Computed values

Ca2H3Br in P-3m1 was studied in r2SCAN, where its unit cell volume (Z = 1) equals 90.00 Å³.